Within r²SCAN+U, MnSbPoO₆ (Cc) is found to have an E_above_hull of 25 meV/atom, a ρ_calc of 7.07 g/cm³ and a formation enthalpy with spin-orbit coupling of -1.509 eV per atom.